r²SCAN gives AlIn3NP2As (Pm) a mean nearest-neighbour distance of Al of 2.127 Å and a mean nearest-neighbour distance of In of 2.321 Å.